First-principles data

According to rev-vdW-DF2, GeCrTe3 in R-3 has a volume of the unit cell (hexagonal axes) of 835.1 Å³, a number of formula units Z of 6 and a volume per atom of 27.84 Å³.

At the DFT-PBEsol level, Si4C3Ge in Pm shows a unit cell volume of 196.3 Å³ and a number of formula units Z of 2.